Simulation summary

| formula | space group | functional | result |
|---|---|---|---|
| In4Te3 | Pnnm | revTPSS | unit-cell volume 878.9 Å³; number of formula units Z 4 |
| potassium yttrium scandium telluride K2YScTe8 | P422, tetragonal | r2SCAN | unit-cell volume 402.1 Å³; number of formula units Z 1 |
| yttrium magnesium cobalt oxide Y2MgCoO6 | P21/c, monoclinic | r2SCAN+U | unit-cell volume 214.2 Å³; number of formula units Z 2; volume per atom 10.71 Å³ |
| HgZn3Se2Te2 | P3m1 | SevenNet-0+D3(BJ) (machine-learned potential) | unit-cell volume 215.2 Å³; number of atoms in the cell 8 |
| AlB2-type ScB2 | P6/mmm | MS0 | unit-cell volume (3 atoms) 30.24 Å³ |
| CuCrP2Se6 | R3 | PBE | unit-cell volume (hexagonal axes) 801.3 Å³; number of formula units Z 3; volume per atom 26.71 Å³ |
| copper monobromide-IV | P4/nmm, tetragonal | PBE+D3(BJ) | unit-cell volume (4 atoms) 84.66 Å³; volume per atom 21.16 Å³ |
| HfTaPtZn intermetallic | P4mm, tetragonal | PBEsol | unit-cell volume (Z = 1) 67.21 Å³ |